Simulation summary

Bi2Ga2La5 in Cmce was studied in r2SCAN+rVV10, where its nearest neighbours (Ga–Ga) equals 2.80 Å, its nearest neighbours (La–Ga) equals 3.26 Å and its nearest neighbours (La–Bi) equals 3.35 Å.
Within DFT (r2SCAN), CaGe2 in P-3m1 is found to have a nearest neighbours (Ge–Ge) of 2.52 Å and a nearest neighbours (Ca–Ge) of 3.02 Å.
Within DFT (r2SCAN), Ag6Au5In in Immm is found to have a nearest neighbours (Ag–Ag) of 2.89 Å, a nearest neighbours (Au–In) of 2.89 Å and a nearest neighbours (Ag–Au) of 2.90 Å.
Mg14CrVO16 in Pmmm was studied in r2SCAN+U, where its nearest neighbours (Mg–O) equals 2.04 Å, its nearest neighbours (V–O) equals 2.08 Å and its nearest neighbours (Cr–O) equals 2.09 Å.
Within DFT (r2SCAN), Ga2Zn3Y in Immm is found to have a nearest neighbours (Zn–Zn) of 2.41 Å, a nearest neighbours (Ga–Ga) of 2.45 Å, a nearest neighbours (Zn–Ga) of 2.50 Å and a nearest neighbours (Y–Zn) of 2.99 Å.
Within DFT (r2SCAN), Ba14Rh3Ag6 in P3m1 is found to have a nearest neighbours (Ba–Rh) of 2.83 Å and a nearest neighbours (Ba–Ag) of 3.30 Å.
Within r2SCAN+rVV10, InSb2S4Cl in C2/m is found to have a nearest neighbours (Sb–S) of 2.48 Å, a nearest neighbours (In–S) of 2.54 Å and a nearest neighbours (In–Cl) of 2.69 Å.
Within DFT (r2SCAN), CuPt5Ni6 in Immm is found to have a nearest neighbours (Ni–Pt) of 2.55 Å and a nearest neighbours (Ni–Cu) of 2.59 Å.
Within DFT (r2SCAN), Zn3AuZr4 in Pmm2 is found to have a nearest neighbours (Zn–Zn) of 2.59 Å, a nearest neighbours (Au–Zn) of 2.64 Å, a nearest neighbours (Zr–Zn) of 2.85 Å and a nearest neighbours (Zr–Au) of 2.88 Å.
Within DFT (r2SCAN), WZn2AgO6 in P1 is found to have a nearest neighbours (W–O) of 1.84 Å, a nearest neighbours (Zn–O) of 1.88 Å and a nearest neighbours (Ag–O) of 2.13 Å.
ULi4S5 in I4/m was studied in DFT (r2SCAN), where its nearest neighbours (U–S) equals 2.50 Å and its nearest neighbours (Li–S) equals 2.54 Å.
Within DFT (r2SCAN), CaMg2Ag in Cmcm is found to have a nearest neighbours (Mg–Ag) of 2.85 Å and a nearest neighbours (Ca–Ag) of 3.08 Å.
Within r2SCAN+rVV10, VTiS4 in C2/m is found to have a nearest neighbours (V–S) of 2.37 Å and a nearest neighbours (Ti–S) of 2.40 Å.
Within r2SCAN+rVV10, Rb2SrNb6Cl18 in R-3 is found to have a nearest neighbours (Nb–Cl) of 2.46 Å, a nearest neighbours (Sr–Cl) of 2.88 Å and a nearest neighbours (Rb–Cl) of 3.33 Å.
Within DFT (r2SCAN), In5La2Ge in Pbam is found to have a nearest neighbours (La–Ge) of 3.16 Å and a nearest neighbours (In–In) of 3.26 Å.
Within DFT (r2SCAN), Cs3Ba2CeO6 in C2/m is found to have a nearest neighbours (Ce–O) of 2.26 Å, a nearest neighbours (Ba–O) of 2.70 Å and a nearest neighbours (Cs–O) of 3.00 Å.
Ga2IrNiCo2Fe2 in P-4m2 was studied in DFT (r2SCAN), where its nearest neighbours (Co–Ga) equals 2.49 Å, its nearest neighbours (Ni–Ga) equals 2.49 Å, its nearest neighbours (Fe–Co) equals 2.50 Å and its nearest neighbours (Fe–Ir) equals 2.54 Å.
Cu2Y2Si3 in Cmcm was studied in DFT (r2SCAN), where its nearest neighbours (Si–Si) equals 2.34 Å, its nearest neighbours (Cu–Si) equals 2.38 Å and its nearest neighbours (Y–Si) equals 2.94 Å.
Within DFT (r2SCAN), ZnAuMg in P6_3/mmc is found to have a nearest neighbours (Au–Zn) of 2.58 Å and a nearest neighbours (Mg–Mg) of 2.95 Å.
MgRh4Sn2 in R-3m was studied in DFT (r2SCAN), where its nearest neighbours (Rh–Sn) equals 2.61 Å and its nearest neighbours (Mg–Rh) equals 2.66 Å.
Within DFT (r2SCAN), Ga3Zr5O in P6_3/mcm is found to have a nearest neighbours (Zr–O) of 2.36 Å and a nearest neighbours (Zr–Ga) of 2.80 Å.
C7H8Cl2Pt in C2/c was studied in r2SCAN+rVV10, where its nearest neighbours (C–H) equals 1.08 Å, its nearest neighbours (Pt–C) equals 2.14 Å and its nearest neighbours (Pt–Cl) equals 2.32 Å.
Within DFT (r2SCAN), SnAl4S7 in Pmn2_1 is found to have a nearest neighbours (Al–S) of 2.19 Å and a nearest neighbours (Sn–S) of 2.67 Å.
ZrCrSe4 in P2/m was studied in r2SCAN+rVV10, where its nearest neighbours (Cr–Se) equals 2.53 Å and its nearest neighbours (Zr–Se) equals 2.65 Å.